DFT results

According to r2SCAN+rVV10, Ta2O6(NO) (P4mm) has a formation energy per atom of -1.98 eV per atom.